{"compound": "cubic NbRhSb", "space_group": "F-43m", "system": "(111) slab, top layer Nb, then Rh", "method": "r2SCAN", "E_vac − EF [eV]": 4.21}
{"compound": "hexagonal Bi2Nb3S6", "space_group": "P6_3/mcm", "system": "(0001) slab, top layer 3 S, then 3 Nb", "method": "r2SCAN", "E_vac − EF [eV]": 6.05}
{"compound": "orthorhombic Sr5Ta5O17", "space_group": "Pnnm", "system": "(110) slab, top layer O, then O, O, Sr (out of SrO), O, Sr, TaO, TaO2 and SrO", "method": "r2SCAN", "E_vac − EF [eV]": 3.50}
{"compound": "tetragonal Fe5AlSi4", "space_group": "P4/mmm", "system": "(112) slab, NSP calculation", "method": "PBEsol", "E_vac − EF [eV]": 4.86}
{"compound": "tetragonal TiCdAl2", "space_group": "P4/mmm", "system": "(101) slab", "method": "r2SCAN", "E_vac − EF [eV]": 4.00}
{"compound": "Pu3Si2", "space_group": "P21/c", "system": "(10-1) surface, ending in Pu over Pu and 2 Si", "method": "r2SCAN", "E_vac − EF [eV]": 3.04}
{"compound": "tetragonal Mn4Pd", "space_group": "I4/m", "system": "(101) slab", "method": "r2SCAN", "E_vac − EF [eV]": 3.76}
{"compound": "tetragonal HfNb2CN2", "space_group": "I4mm", "system": "(110) slab, 8.9 Å thick film", "method": "v2-sregTM", "E_vac − EF [eV]": 3.01}
{"compound": "cubic K2W3S4", "space_group": "Pm-3m", "system": "(110) slab", "method": "r2SCAN", "E_vac − EF [eV]": 3.21}
{"compound": "hP12-WB2", "space_group": "P6_3/mmc", "system": "(10-10) slab, top layer W2B3, then W2B3", "method": "r2SCAN", "E_vac − EF [eV]": 4.69}
{"compound": "orthorhombic ZrNi3Be2", "space_group": "Cmmm", "system": "(201) slab, NSP calculation", "method": "LDA", "E_vac − EF [eV]": 4.67}
{"compound": "HoScB4", "space_group": "P6/mmm", "system": "(11-24) surface", "method": "r2SCAN", "E_vac − EF [eV]": 3.38}
{"compound": "orthorhombic Mn3Al4", "space_group": "Immm", "system": "(017) slab", "method": "r2SCAN", "E_vac − EF [eV]": 4.52}
{"compound": "tetragonal ZrRhCu", "space_group": "P4/nmm", "system": "(111) slab", "method": "r2SCAN", "E_vac − EF [eV]": 4.12}
{"compound": "orthorhombic CaRhBi", "space_group": "Pnma", "system": "(110) slab, 7.9 Å thick film", "method": "r2SCAN", "E_vac − EF [eV]": 3.50}
{"compound": "orthorhombic Y2Sc4SiS5", "space_group": "Cmmm", "system": "(100) slab", "method": "r2SCAN", "E_vac − EF [eV]": 2.86}
{"compound": "Sr3Al2Sn2", "space_group": "Immm", "system": "(101) surface, ending in Sr over Sn", "method": "r2SCAN", "E_vac − EF [eV]": 2.64}
{"compound": "hexagonal BaCu2", "space_group": "P6/mmm", "system": "(11-22) slab", "method": "r2SCAN+rVV10", "E_vac − EF [eV]": 2.60}
{"compound": "Ba8Ni6N7", "space_group": "C2/c", "system": "(11-1) surface, ending in Ni (out of BaNi) over half a plane of Ba, Ba (out of BaNi) and N", "method": "r2SCAN", "E_vac − EF [eV]": 2.27}
{"compound": "tetragonal CuGa2S4", "space_group": "P-42m", "system": "(111) slab, top layer CuGa2, then 3 S", "method": "r2SCAN", "E_vac − EF [eV]": 5.04}
{"compound": "monoclinic Sc5AsSe5", "space_group": "C2/m", "system": "(101) slab", "method": "r2SCAN", "E_vac − EF [eV]": 3.62}
{"compound": "SrAu2Sn2", "space_group": "P4/nmm", "system": "(001) surface, ending in Au over 2 Sn", "method": "r2SCAN", "E_vac − EF [eV]": 4.59}
{"compound": "tetragonal Ca2ZnSbN", "space_group": "P4/mmm", "system": "(100) slab, top layer half a layer of CaSb, then CaZnN", "method": "r2SCAN", "E_vac − EF [eV]": 2.99}
{"compound": "niccolite (NiAs)", "system": "(11-24) slab, NSP calculation", "method": "r2SCAN", "E_vac − EF [eV]": 4.92}